Simulation summary

## CrCo2Ni9 (space group P4/mmm)
DFT (r2SCAN) results
total magnetic moment: 12.70 μB/formula unit

## LiHgCrF6 (space group P-31c)
DFT (r2SCAN) results
remark: another spin order may be lower
total magnetic moment: 3.00 μB/formula unit

## PtHg4 (space group Im-3m)
DFT (r2SCAN) results
total magnetic moment: 0.00 μB/formula unit

## Cu5Au7 (space group P4/mmm)
DFT (r2SCAN) results
total magnetic moment: 0.00 μB/formula unit

## Fe2CoPd2 (space group I4mm)
DFT (LDA) results
remark: another spin order may be lower
total magnetic moment: 7.93 μB/formula unit

## Zr5Si3O (space group P6_3/mcm)
DFT (r2SCAN) results
total magnetic moment: 0.00 μB/formula unit

## KSm2Hg2Tl (space group P4/mmm)
DFT (r2SCAN) results
remark: 4f moments left out; the magnetic order is undecided
total magnetic moment: 0.00 μB/formula unit

## PdFePtNi (space group Pmmm)
DFT-PBE results
total magnetic moment: 4.74 μB/formula unit